Calculated properties

Experiment gives K2SiO3 (phase not stated) a formation enthalpy of -365.9 kcal/mol (298 K). We ran revPBE+D3 on potassium metasilicate (K2SiO3) [#14] and found that its formation energy is -2.36 eV per atom.